Simulation summary

compound; symmetry; method; result
GaCo4Ni3; No. 123; PBEsol+DMFT; Sommerfeld constant 113.68 mJ/(mol K²)
Cr5KS8; No. 12; r2SCAN; "isochoric molar heat capacity at 50 K 53 J/(mol K); isochoric molar heat capacity at 100 K 153 J/(mol K); isochoric molar heat capacity at 200 K 269 J/(mol K); isochoric molar heat capacity at 298 K 309 J/(mol K); isochoric molar heat capacity at 600 K 339 J/(mol K); isochoric molar heat capacity at 1000 K 346 J/(mol K)"
AlCr7VTa3; No. 156; r2SCAN; "distance to the convex hull 155 meV atom⁻¹; cohesive energy per atom 4.66 eV atom⁻¹; density of states at the Fermi level 0.66 per eV per atom; bare linear specific-heat coefficient γ_b 18.7 mJ/(mol K²); density ρ 10.04 g/cm3; formation energy with SOC 0.052 eV atom⁻¹"
Sn2Sc6N; No. 225; r2SCAN; "lowest optical-branch frequency at the BZ center (negative for an imaginary mode) 107.2 cm-1; direction-averaged CLTE at 300 K 10.79 ppm/K; Grüneisen constant γ at 300 K 1.432; constant-pressure heat capacity (Cp) at 300 K 215.91 J/(mol K); entropy S at T = 298.15 K 281.52 J/(mol K)"